We ran PBEsol on ScCu2Si2 (I4/mmm) and found that its volume of the unit cell is 142.9 Å³, its number of atoms in the cell is 10 and its volume per atom is 14.29 Å³.
When LaHf2Cu3In6 (C2/m) is calculated with MACE-MPA-0 (machine-learned potential), the unit cell volume (24 atoms) is 507.5 Å³.